Simulation summary

When a random alloy of Hf0.75Sc0.25B2 (P6/mmm) is calculated with r2SCAN, the alloy mixing energy E_mix is -19.7 meV per atom, the interaction parameter Ω is -0.315 eV per shared site, the ρ is 9.32 g/cm³ and the volume in excess of the Vegard's law prediction is -0.2 %.
When the (100) surface of CaMnP2O7 (P-1) (ending in O over O, from the bulk band edges) is calculated with HSE06, the E_vac − E_CBM is 2.25 eV.
We ran r2SCAN on tetragonal YPdAl6 (P4/mmm, tetragonal) and found that its ε″ (interband, 3 eV) is 21 and its ε″ (interband, 5 eV) is 5.0.
We ran r2SCAN on Sc4HfAl2 (R-3m) and found that its magnitude of the Al quadrupole coupling constant is 2.31 MHz and its highest NQR transition frequency for Al is 0.694 MHz.
We ran r2SCAN + SOC on hexagonal Laves phase ScFe2 (P6_3/mmc, hexagonal) and found that its μ_orb of Sc (spins ∥ c) is -0.003 μB and its orbital moment of Sc for a-axis magnetisation is -0.003 μB.
When the (11-20) surface of ScTaN2 (P63/mmc) (4.6 Å film) is calculated with PBEsol, the γ_surf is 3.10 J m⁻².
When orthorhombic Cd2OSe (Cmc2_1, orthorhombic) is calculated with r2SCAN, the DOS at the Fermi level is 0.007 per eV per atom.
When tetragonal SrTi2HfO6 (P4/mmm, tetragonal) is calculated with MACE-MPA-0 (machine-learned potential), the enthalpy of formation is -2.88 eV atom⁻¹.
When Nb2Se(100) covered by ZrB12(111) is calculated with r2SCAN+rVV10, the minimum atom–atom distance between film and substrate is 2.23 Å.
We ran r2SCAN on cubic La4PdGa12 (Im-3m, cubic) and found that its real relative permittivity (n² − k²) at 633 nm is -10 and its Im(ε) at 633 nm is 34.
We ran r2SCAN on orthorhombic Y3Ag4Zn2 (Amm2, orthorhombic) and found that its enthalpy of formation is -0.31 eV atom⁻¹.
When Cs2P3(001) covered by NbSe2(0001) is calculated with r2SCAN+rVV10, the minimum atom–atom distance between film and substrate is 3.44 Å and the interfacial dipole shift is 4.24 eV.
We ran r2SCAN+U shifted to the HSE06 gap on LaCeAl2O6 (R32) and found that its refractive index extrapolated to infinite wavelength is 1.99, its high-frequency relative permittivity is 3.95, its refractive index at 589 nm is 2.02, its static electronic birefringence is 0.020, its Δn at 589 nm is 0.021 and its Abbe number is 50.
We ran r2SCAN on orthorhombic Ag2Au3In (Cmmm, orthorhombic) and found that its ω_p is 7.63 eV, its Fermi velocity v_F (rms) is 11.8 ×10⁵ m/s, its electrical resistivity times electron MFP is 10.3 ×10⁻¹⁶ Ω m², its minimum unscreened plasma frequency is 7.52 eV, its maximum plasma energy ħω_p is 7.79 eV and its resistivity × MFP along the best axis is 9.84 ×10⁻¹⁶ Ω m².
We ran r2SCAN on triclinic Ti2O(PO4)2·2H2O (P-1, triclinic) and found that its ΔE(VB1–VB2) is 0.09 eV.
When Ta2O5(100) covered by GeS(100) is calculated with r2SCAN+rVV10, the work of separation is 0.41 J m⁻², the minimum atom–atom distance between film and substrate is 2.31 Å and the interfacial dipole shift is -0.15 eV.
We ran r2SCAN on half-Heusler TiPdSn and found that its C11 is 187 GPa, its C12 is 104 GPa and its C44 is 63.3 GPa.
When Sr2BiAlS5 (Cmc21) (at 600 K) is calculated with r2SCAN, the force from third-order IFCs as % of that from second-order IFCs at classical thermal displacements is 27, the Γ_4ph as a percentage of Γ_total for heat-carrying phonons is 19 and the percentage of κ_lat carried by phonon coherences is 30.
We ran HSE06 on monoclinic ordered In0.25Al0.75Sb0.25As0.75 (Pm, monoclinic) and found that its lowest optical-branch frequency at the BZ center (negative for an imaginary mode) is 51.65 cm-1.
When orthorhombic CaAu (Pnma, orthorhombic) is calculated with r2SCAN, the width of the hyperbolic frequency range is 0.00 eV and the average interband contribution to Im(ε) in the 800–2500 nm range is 33.
We ran HSE06 + SOC on conduction electrons in hexagonal SrIn2 (P6_3/mmc, hexagonal) and found that its S (900 K, doping 1e+18 cm⁻³) is -52 uV/K, its S (900 K, doping 1e+19 cm⁻³) is -53 uV/K, its S (900 K, doping 1e+20 cm⁻³) is -61 uV/K and its S (900 K, doping 1e+21 cm⁻³) is -72 uV/K.
We ran r2SCAN+rVV10 on tetragonal Cs2TaSeBr5 (I4mm, tetragonal) and found that its hole eff. mass (ab plane) is 2.5 m0 and its m_h* along c is 0.96 m0.
We ran r2SCAN on tetragonal Y2FeNiC (P4/mmm, tetragonal) (remark: metallic, and in good metals electrons carry most of the heat) and found that its bulk-to-shear modulus ratio is 1.76, its longitudinal acoustic velocity is 5.62 km/s, its shear wave velocity is 3.19 km/s, its average sound velocity is 3.55 km/s, its Debye temperature is 406 K and its minimum lattice thermal conductivity κ_min is 0.99 W/(m·K).
When HfRuRhGa (F-43m) is calculated with r2SCAN, the abs. cross section per particle volume (small sphere in water, 400–700 nm) is 11 μm²/μm³ and the abs. cross section per particle volume (small sphere in water, 700–1350 nm) is 3.7 μm²/μm³.
We ran r2SCAN on a neutral Ca vacancy defect in trigonal Ca4Bi2O9 (P-3c1, trigonal) (4d site at (1/3, 2/3, 0.31), Ca-rich limit) and found that its net magnetic moment change Δμ is 0.0 μB.
When C28H28CdCl2N8 (P-1) is calculated with r2SCAN+rVV10, the B_0 is 16 GPa.
We ran r2SCAN on tetragonal Y2HfN3 (I4/mmm, tetragonal) and found that its mean atomic volume is 13.5 Å^3/atom.
We ran MACE-MPA-0 (machine-learned potential) on tetragonal SrZnRhSn2 (P4/nmm, tetragonal) and found that its arithmetic mean of the Voigt and Reuss shear moduli is 17.36 GPa, its E_VRH is 47.30 GPa, its C11 is 77.83 GPa, its C12 is 31.99 GPa, its C13 is 56.53 GPa and its C33 is 93.62 GPa.
When wurtzite GaAs (P63mc) (-1.5% biaxial strain in the (11-20) plane) is calculated with LDA, the lowest optical-branch frequency at the BZ center (negative for an imaginary mode) is 50.65 cm-1.
When hexagonal BaPt3Ag2 (P6/mmm, hexagonal) is calculated with r2SCAN, the theoretical electronic band gap E_g with SOC included is 0.00 eV.
We ran r2SCAN on tetragonal HfFeGe (P4/nmm, tetragonal) and found that its shortest Fe–Ge bond length is 2.52 Å and its shortest Hf–Ge bond length is 2.73 Å.
We ran HSE06 + SOC on electrons in Mg2TeS (R3m) and found that its S (300 K, doping 1e+18 cm⁻³) is -317 uV/K, its S (300 K, doping 1e+19 cm⁻³) is -138 uV/K and its S (300 K, doping 1e+20 cm⁻³) is -37 uV/K.